Calculated properties

According to r2SCAN+U, monoclinic Li₂MnO₈S₂ (evaluated at temperature T = 300 K) has a frequency below which heat is carried (50%) of 56 cm-1 and a frequency below which heat is carried (90%) of 153 cm-1.
According to r2SCAN+U, Y2CoPdO6 in P21/c (at 300 K) has a frequency below which heat is carried (50%) of 67 cm-1 and a frequency below which heat is carried (90%) of 202 cm-1.
At the DFT-r2SCAN level, arsenopyrite-type RuSbTe (evaluated at temperature T = 300 K) shows a frequency below which heat is carried (50%) of 66 cm-1 and a frequency below which heat is carried (90%) of 139 cm-1.
According to r2SCAN+U, trirutile NiO₆Sb₂ (evaluated at temperature T = 600 K) has a frequency below which heat is carried (50%) of 94 cm-1 and a frequency below which heat is carried (90%) of 216 cm-1.
At the DFT-r2SCAN level, B₄S₇Sr in Pmn2₁, no. 31 (evaluated at temperature T = 600 K) shows a frequency below which heat is carried (50%) of 107 cm-1 and a frequency below which heat is carried (90%) of 332 cm-1.
At the DFT-r2SCAN level, BaCuO₂ in Cmcm, no. 63 (evaluated at temperature T = 600 K) shows a frequency below which heat is carried (50%) of 51 cm-1 and a frequency below which heat is carried (90%) of 200 cm-1.
According to r2SCAN+U, BaBrMnO₂ in Cmcm, no. 63 (evaluated at temperature T = 300 K) has a frequency below which heat is carried (50%) of 79 cm-1 and a frequency below which heat is carried (90%) of 322 cm-1.
At the DFT-r2SCAN level, pyrochlore Cd₂O₇Sb₂ (evaluated at temperature T = 300 K) shows a frequency below which heat is carried (50%) of 53 cm-1 and a frequency below which heat is carried (90%) of 216 cm-1.
According to r2SCAN+rVV10, Ba₂GaInSe₅ in Cmc2₁, no. 36 (evaluated at temperature T = 300 K) has a frequency below which heat is carried (50%) of 35 cm-1 and a frequency below which heat is carried (90%) of 110 cm-1.
According to r2SCAN+U+rVV10, Sr2CrO3Br in P4/nmm (at 600 K) has a frequency below which heat is carried (50%) of 59 cm-1 and a frequency below which heat is carried (90%) of 305 cm-1.
At the DFT-r2SCAN level, Be₃Te₄Zn in P-43m, no. 215 (evaluated at temperature T = 300 K) shows a frequency below which heat is carried (50%) of 52 cm-1 and a frequency below which heat is carried (90%) of 108 cm-1.
At the DFT-r2SCAN level, L10 MnPt (evaluated at temperature T = 600 K) shows a frequency below which heat is carried (50%) of 71 cm-1 and a frequency below which heat is carried (90%) of 140 cm-1.